Formula, Symmetry, Method, Remark, Result
orthorhombic ZnGeN2, Pna21, DFT-r2SCAN, signs depend on the cell's orientation, e15 -0.30 C m⁻²; e24 -0.27 C m⁻²; e31 -0.41 C m⁻²; e32 -0.42 C m⁻²; e33 0.66 C m⁻²
distorted infinite-layer CaFeO₂, -, r²SCAN+U and HSE06, signs depend on the cell's orientation, e14 0.57 C m⁻²; e36 0.45 C m⁻²
tetragonal Bi1 Cr1 O6 Ti1, P4₂nm, r²SCAN+U and HSE06, signs depend on the cell's orientation, e15 -0.79 C m⁻²; e31 -0.54 C m⁻²; e33 0.24 C m⁻²
tetragonal Ba1 N1 Nb1 O2, P4mm, DFT-r2SCAN, signs depend on the cell's orientation, e15 -2.15 C m⁻²; e31 -0.43 C m⁻²; e33 -2.77 C m⁻²
PtGeS, Pca21, DFT-r2SCAN, signs depend on the cell's orientation, e15 0.20 C m⁻²; e24 0.02 C m⁻²; e31 0.29 C m⁻²; e32 -0.24 C m⁻²; e33 0.00 C m⁻²
tetragonal Al1 As1 O4, I-4, DFT-r2SCAN, signs depend on the cell's orientation, e14 0.06 C m⁻²; e15 -0.08 C m⁻²; e31 -0.15 C m⁻²; e36 0.26 C m⁻²
triclinic Fe1 Mg1 O14 P4 V1, P1, r²SCAN+U and HSE06, signs depend on the cell's orientation, e31 0.27 C m⁻²; e32 0.13 C m⁻²; e33 0.10 C m⁻²; e34 -0.10 C m⁻²; e35 0.09 C m⁻²; e36 0.01 C m⁻²
triclinic Cu1 Mg2 O6 Te1, P1, r²SCAN and HSE06, signs depend on the cell's orientation, e31 0.12 C m⁻²; e32 0.51 C m⁻²; e33 -0.31 C m⁻²; e34 -0.67 C m⁻²; e35 0.17 C m⁻²; e36 -0.10 C m⁻²
tetragonal Be1 N4 Si2 Zn1, I-4, DFT-r2SCAN, signs depend on the cell's orientation, e14 0.09 C m⁻²; e15 0.17 C m⁻²; e31 0.09 C m⁻²; e36 0.09 C m⁻²
rhombohedral Fe1 Ni1 Sb2 Zr2, R3m, DFT-r2SCAN, signs depend on the cell's orientation, e15 0.18 C m⁻²; e22 0.47 C m⁻²; e31 0.26 C m⁻²; e33 -0.08 C m⁻²
rhombohedral Al1 Bi2 Fe1 O6, R3, r²SCAN+U and HSE06, signs depend on the cell's orientation, e11 0.65 C m⁻²; e14 0.18 C m⁻²; e15 3.89 C m⁻²; e22 1.30 C m⁻²; e31 2.74 C m⁻²; e33 3.87 C m⁻²
rhombohedral As1 In1 Te1 Zn1, R3m, r²SCAN+rVV10 and r²SCAN, signs depend on the cell's orientation, e15 0.04 C m⁻²; e22 0.04 C m⁻²; e31 -0.02 C m⁻²; e33 -0.09 C m⁻²
Li2CdSiS4, Pmn21, DFT-r2SCAN, signs depend on the cell's orientation, e15 -0.17 C m⁻²; e24 -0.15 C m⁻²; e31 -0.17 C m⁻²; e32 -0.23 C m⁻²; e33 0.35 C m⁻²
orthorhombic B4 O7 Sr1, Pmn2₁, DFT-r2SCAN, signs depend on the cell's orientation, e15 -0.30 C m⁻²; e24 -0.07 C m⁻²; e31 -0.66 C m⁻²; e32 -0.62 C m⁻²; e33 -0.03 C m⁻²
monoclinic F3 Mo1 O1, Cm, r²SCAN+U+rVV10 and HSE06, signs depend on the cell's orientation, e11 1.98 C m⁻²; e12 -0.18 C m⁻²; e13 2.08 C m⁻²; e15 -1.48 C m⁻²; e24 0.01 C m⁻²; e26 -0.10 C m⁻²
monoclinic Lu3 O24 Y13, C2, DFT-r2SCAN, signs depend on the cell's orientation, e34 0.03 C m⁻²; e36 -0.01 C m⁻²
monoclinic O5 Te2, P2₁, DFT-r2SCAN, signs depend on the cell's orientation, e34 0.91 C m⁻²; e36 -0.09 C m⁻²
chalcopyrite BeGeP₂, -, DFT-r2SCAN, signs depend on the cell's orientation, e14 -0.14 C m⁻²; e36 -0.13 C m⁻²
triclinic Ga1 P1 S3 Se1, P1, DFT-r2SCAN, signs depend on the cell's orientation, e31 -0.08 C m⁻²; e32 0.11 C m⁻²; e33 0.04 C m⁻²; e34 0.03 C m⁻²; e35 0.03 C m⁻²; e36 -0.11 C m⁻²
monoclinic F1 Nb1 O2, Cc, DFT-r2SCAN, signs depend on the cell's orientation, e31 -0.30 C m⁻²; e32 0.33 C m⁻²; e33 -1.34 C m⁻²; e35 -1.15 C m⁻²
tetragonal ordered AlSb₀.₅P₀.₅, I-42d, r²SCAN+rVV10 and r²SCAN, signs depend on the cell's orientation, e14 0.04 C m⁻²; e36 0.05 C m⁻²
monoclinic Lu1 O9 P3, Cc, DFT-r2SCAN, signs depend on the cell's orientation, e11 -0.10 C m⁻²; e12 -0.19 C m⁻²; e13 -0.12 C m⁻²; e15 -0.02 C m⁻²; e24 0.15 C m⁻²; e26 0.08 C m⁻²
tetragonal Ga1 Rh2 Sb1 Ta2, I-42d, DFT-r2SCAN, signs depend on the cell's orientation, e14 0.31 C m⁻²; e36 0.35 C m⁻²
rhombohedral Ca1 Ge1 O12 S3, R3c, DFT-r2SCAN, signs depend on the cell's orientation, e15 0.00 C m⁻²; e22 0.05 C m⁻²; e31 0.14 C m⁻²; e33 0.25 C m⁻²